Calculated properties

HSE06 run on ZrRu3Si2 (space group P6/mmm) finished: cell volume (Z = 1) = 90.10 Å³
SevenNet-l3i5 (machine-learned potential) run on wurtzite SiGe (space group P63mc) finished: cell volume = 87.68 Å³, number of formula units Z = 2
MS2 run on CsCl-type CsI (space group Pm-3m) finished: cell volume = 98.14 Å³, number of atoms in the cell = 2
r²SCAN+rVV10 run on RaSnCl6 (space group R-3m) finished: cell volume (hexagonal axes) = 662.9 Å³, number of formula units Z = 3
LDA run on Ga5Al2P3Sb4 (space group R3m) finished: cell volume (hexagonal axes, Z = 3) = 1022 Å³
GGA-PBEsol run on SrCaO6 (space group C2) finished: cell volume = 208.8 Å³, number of formula units Z = 2, volume per atom = 13.05 Å³
LDA run on Li (space group I4/mmm) finished: cell volume (2 atoms) = 37.93 Å³
r²SCAN run on AgZnVO4 (space group Cc) finished: cell volume (28 atoms) = 398.4 Å³, volume per atom = 14.23 Å³
GGA-PBEsol run on ordered Ba2Sb0.75As0.25 (space group Amm2) finished: cell volume = 953.2 Å³, number of atoms in the cell = 24
PET-OMAD-S (machine-learned potential) run on Mg2STe (space group P3m1) finished: cell volume (4 atoms) = 110.0 Å³
r²SCAN run on RbIF2 (space group C2/m) finished: cell volume = 230.4 Å³, number of formula units Z = 2
GGA-PBE run on CsRh2Pb2 (space group I4/mmm) finished: cell volume = 299.9 Å³, number of formula units Z = 2, volume per atom = 29.99 Å³
r²SCAN run on Sc2Sn (space group Pnma) finished: cell volume (Z = 4) = 276.1 Å³
r²SCAN run on InAlS3 (space group R32) finished: cell volume (hexagonal axes, Z = 6) = 591.2 Å³
r²SCAN run on BaTlH (space group Cmcm) finished: cell volume = 341.9 Å³, number of formula units Z = 4
r²SCAN+rVV10 run on NaBiO2 (space group Fdd2) finished: cell volume (Z = 8) = 479.7 Å³
r²SCAN+D3(BJ) run on MgAg2SiS4 (space group I-42m) finished: cell volume (Z = 2) = 341.0 Å³, volume per atom = 21.31 Å³
r²SCAN run on CrVO4-type InPO4 (space group Cmcm) finished: cell volume (24 atoms) = 291.8 Å³
r²SCAN+U run on Mn2VF6 (space group P312) finished: cell volume (Z = 1) = 113.9 Å³
r²SCAN+rVV10 run on Sr(BF4)2 (space group Fm-3m) finished: cell volume (Z = 4) = 720.3 Å³, volume per atom = 16.37 Å³
GGA-PBEsol run on NaCeS2 (space group R-3m) finished: cell volume (hexagonal axes, Z = 3) = 283.9 Å³
r²SCAN run on L21 Co2FeSi finished: cell volume (Z = 4) = 175.6 Å³, volume per atom = 10.98 Å³
rVV10 run on skutterudite CoAs3 (space group Im-3) finished: cell volume = 585.9 Å³, number of formula units Z = 8
r²SCAN+rVV10 run on Ho2NBr2 (space group R-3m) finished: cell volume (hexagonal axes, Z = 3) = 324.9 Å³
r²SCAN run on TiMo2Si2Ge4 (space group C2) finished: cell volume (Z = 2) = 264.0 Å³, volume per atom = 14.67 Å³
r²SCAN run on Hf2MoCu (space group P4/mmm) finished: cell volume = 70.14 Å³, number of atoms in the cell = 4
HSE06+D3 run on AgNO2 (space group Imm2) finished: cell volume = 112.6 Å³, number of atoms in the cell = 8
r²SCAN run on Rb2BrF7 (space group C2/c) finished: cell volume (Z = 4) = 666.8 Å³
r²SCAN run on SrMoSiO6 (space group P-1) finished: cell volume = 1091 Å³, number of formula units Z = 8, volume per atom = 15.15 Å³
r²SCAN run on Cs4NiPdSbP3 (space group Amm2) finished: cell volume (Z = 4) = 1332 Å³
MACE-MPA-0 (machine-learned potential) run on Hf2Ni (space group I4/mcm) finished: cell volume = 216.1 Å³, number of formula units Z = 4, volume per atom = 18.01 Å³
r²SCAN run on GaB3N4 (space group P-43m) finished: cell volume (Z = 1) = 57.45 Å³